{"formula": "In3AsSe3", "sg": "Pmn21", "xc": "r²SCAN + spin-orbit coupling", "remark": "The undoped crystal's own electrons and holes change the coefficient by 10 μV/K or more up to 10¹⁸ per cm³ at 600 K and up to 10¹⁹ at 900 K, and the second set's often at heavier doping and lower temperature too. Those values, of which some even have their sign reversed, hang on the gap, and on giving electrons and holes the same relaxation time. r2SCAN usually makes a gap too narrow. HSE06 gives these bands a gap of 1.01 eV", "intrinsic S at T = 300 K (DOS scattering model) [μV/K]": -889, "intrinsic S at T = 600 K (DOS scattering model) [μV/K]": -433, "intrinsic S at T = 900 K (DOS scattering model) [μV/K]": -284}
{"formula": "Ag2HgSiTe4", "sg": "I-42m", "xc": "r²SCAN + spin-orbit coupling", "remark": "The undoped crystal's own electrons and holes change the coefficient by 10 μV/K or more up to 10¹⁸ per cm³ at 300 K, up to 10¹⁹ at 600 K and up to 10²⁰ at 900 K, and the second set's often at heavier doping and lower temperature too. Those values, of which some even have their sign reversed, hang on the gap, and on giving electrons and holes the same relaxation time. r2SCAN usually makes a gap too narrow. HSE06 gives these bands a gap of 0.48 eV", "intrinsic S at T = 300 K (DOS scattering model) [μV/K]": -129, "intrinsic S at T = 600 K (DOS scattering model) [μV/K]": -71, "intrinsic S at T = 900 K (DOS scattering model) [μV/K]": -57}
{"formula": "Bi2Te3", "sg": "C2/m, No. 12", "xc": "HSE06 + spin-orbit coupling", "intrinsic S at T = 300 K (DOS scattering model) [μV/K]": -145, "intrinsic S at T = 600 K (DOS scattering model) [μV/K]": -128, "intrinsic S at T = 900 K (DOS scattering model) [μV/K]": -106}
{"formula": "alpha-ZrI2", "xc": "r²SCAN + spin-orbit coupling", "remark": "The undoped crystal's own electrons and holes change the coefficient by 10 μV/K or more up to 10¹⁸ per cm³ at 300 K, up to 10²⁰ at 600 K and up to 10²⁰ at 900 K, and the second set's often at heavier doping and lower temperature too. Those values, of which some even have their sign reversed, hang on the gap, and on giving electrons and holes the same relaxation time. r2SCAN usually makes a gap too narrow", "intrinsic S at T = 300 K (DOS scattering model) [μV/K]": 291, "intrinsic S at T = 600 K (DOS scattering model) [μV/K]": 132, "intrinsic S at T = 900 K (DOS scattering model) [μV/K]": 34}
{"formula": "Pt2CuAl", "sg": "P4/mmm, No. 123", "xc": "r²SCAN + spin-orbit coupling", "remark": "The undoped crystal's own electrons and holes change the coefficient by 10 μV/K or more up to 10²¹ per cm³ at 300 K, up to 10²¹ at 600 K and up to 10²¹ at 900 K, and the second set's often at heavier doping and lower temperature too. Those values hang on the overlap, and on giving electrons and holes the same relaxation time", "intrinsic S at T = 300 K (DOS scattering model) [μV/K]": 6, "intrinsic S at T = 600 K (DOS scattering model) [μV/K]": 11, "intrinsic S at T = 900 K (DOS scattering model) [μV/K]": 12}
{"formula": "As2SeS2", "sg": "P21/c, No. 14", "xc": "r²SCAN + spin-orbit coupling", "remark": "The undoped crystal's own electrons and holes change the coefficient by 10 μV/K or more up to 10¹⁸ per cm³ at 900 K, and the second set's often at heavier doping and lower temperature too. Those values hang on the gap, and on giving electrons and holes the same relaxation time. r2SCAN usually makes a gap too narrow. HSE06 gives these bands a gap of 1.80 eV", "intrinsic S at T = 600 K (DOS scattering model) [μV/K]": -824, "intrinsic S at T = 900 K (DOS scattering model) [μV/K]": -626}
{"formula": "Zr2Ru3Sb2", "sg": "R3m", "xc": "HSE06 + spin-orbit coupling", "intrinsic S at T = 900 K (DOS scattering model) [μV/K]": 620}
{"formula": "spinel HgAl2Se4", "xc": "r²SCAN + spin-orbit coupling", "remark": "The undoped crystal's own electrons and holes change the coefficient by 10 μV/K or more up to 10¹⁸ per cm³ at 900 K, and the second set's often at heavier doping and lower temperature too. Those values hang on the gap, and on giving electrons and holes the same relaxation time. r2SCAN usually makes a gap too narrow. HSE06 gives these bands a gap of 1.27 eV", "intrinsic S at T = 600 K (DOS scattering model) [μV/K]": -628, "intrinsic S at T = 900 K (DOS scattering model) [μV/K]": -389}
{"formula": "Ca2MgAs2", "sg": "Cmc21, No. 36", "xc": "r²SCAN + spin-orbit coupling", "intrinsic S at T = 900 K (DOS scattering model) [μV/K]": -725}
{"formula": "BiCuMo2O8", "sg": "P1, No. 1", "xc": "r²SCAN + spin-orbit coupling", "remark": "The undoped crystal's own electrons and holes change the coefficient by 10 μV/K or more up to 10¹⁸ per cm³ at 600 K and up to 10²⁰ at 900 K, and the second set's often at heavier doping and lower temperature too. Those values, of which some even have their sign reversed, hang on the gap, and on giving electrons and holes the same relaxation time. r2SCAN usually makes a gap too narrow. HSE06 gives these bands a gap of 1.65 eV; The holes are so heavy that they may hop rather than move in bands, which the calculation assumes", "intrinsic S at T = 600 K (DOS scattering model) [μV/K]": -615, "intrinsic S at T = 900 K (DOS scattering model) [μV/K]": -407}
{"formula": "P", "sg": "P-3m1", "xc": "r²SCAN + spin-orbit coupling", "remark": "The undoped crystal's own electrons and holes change the coefficient by 10 μV/K or more up to 10¹⁹ per cm³ at 600 K and up to 10²⁰ at 900 K, and the second set's often at heavier doping and lower temperature too. Those values, of which some even have their sign reversed, hang on the gap, and on giving electrons and holes the same relaxation time. r2SCAN usually makes a gap too narrow. HSE06 gives these bands a gap of 0.81 eV", "intrinsic S at T = 300 K (DOS scattering model) [μV/K]": -392, "intrinsic S at T = 600 K (DOS scattering model) [μV/K]": -154, "intrinsic S at T = 900 K (DOS scattering model) [μV/K]": -71}
{"formula": "Bi2Te2S", "sg": "P21/m, No. 11", "xc": "HSE06 + spin-orbit coupling", "intrinsic S at T = 300 K (DOS scattering model) [μV/K]": -301, "intrinsic S at T = 600 K (DOS scattering model) [μV/K]": -171, "intrinsic S at T = 900 K (DOS scattering model) [μV/K]": -142}
{"formula": "Cu2CdO4", "sg": "I41/amd", "xc": "r²SCAN + spin-orbit coupling", "remark": "The undoped crystal's own electrons and holes change the coefficient by 10 μV/K or more up to 10¹⁹ per cm³ at 600 K and up to 10²⁰ at 900 K, and the second set's often at heavier doping and lower temperature too. Those values, of which some even have their sign reversed, hang on the gap, and on giving electrons and holes the same relaxation time. r2SCAN usually makes a gap too narrow. HSE06 gives these bands a gap of 2.40 eV", "intrinsic S at T = 600 K (DOS scattering model) [μV/K]": -628, "intrinsic S at T = 900 K (DOS scattering model) [μV/K]": -447}
{"formula": "LuAsSe", "sg": "Pnma, No. 62", "xc": "r²SCAN + spin-orbit coupling", "remark": "The undoped crystal's own electrons and holes change the coefficient by 10 μV/K or more up to 10¹⁹ per cm³ at 300 K, up to 10²⁰ at 600 K and up to 10²⁰ at 900 K, and the second set's often at heavier doping and lower temperature too. Those values, of which some even have their sign reversed, hang on the gap, and on giving electrons and holes the same relaxation time. r2SCAN usually makes a gap too narrow", "intrinsic S at T = 300 K (DOS scattering model) [μV/K]": 123, "intrinsic S at T = 600 K (DOS scattering model) [μV/K]": 30, "intrinsic S at T = 900 K (DOS scattering model) [μV/K]": -42}
{"formula": "YP7", "sg": "P21/c, No. 14", "xc": "r²SCAN + spin-orbit coupling", "remark": "The undoped crystal's own electrons and holes change the coefficient by 10 μV/K or more up to 10¹⁸ per cm³ at 600 K and up to 10¹⁹ at 900 K, and the second set's often at heavier doping and lower temperature too. Those values, of which some even have their sign reversed, hang on the gap, and on giving electrons and holes the same relaxation time. r2SCAN usually makes a gap too narrow. HSE06 gives these bands a gap of 1.14 eV", "intrinsic S at T = 600 K (DOS scattering model) [μV/K]": -236, "intrinsic S at T = 900 K (DOS scattering model) [μV/K]": -234}
{"formula": "Mo2SeS3", "sg": "P3m1", "xc": "r²SCAN + spin-orbit coupling", "remark": "The undoped crystal's own electrons and holes change the coefficient by 10 μV/K or more up to 10¹⁹ per cm³ at 900 K, and the second set's often at heavier doping and lower temperature too. Those values hang on the gap, and on giving electrons and holes the same relaxation time. r2SCAN usually makes a gap too narrow. HSE06 gives these bands a gap of 1.16 eV", "intrinsic S at T = 600 K (DOS scattering model) [μV/K]": 190, "intrinsic S at T = 900 K (DOS scattering model) [μV/K]": 169}